Cd2PtAg (space group #123), in the Mg2PtAg lattice | r2SCAN | out-of-plane (c-axis) ρλ product: 9.471 10⁻¹⁶ Ω m²
LuNi2B2C (lutetium nickel borocarbide) (space group #139), +1% uniaxial deformation along [001] | PBEsol | out-of-plane (c-axis) ρλ product: 9.542 10⁻¹⁶ Ω m² | strain energy: 0.814 meV atom⁻¹ | uniaxial stress (+ tensile, − compressive): 2.632 GPa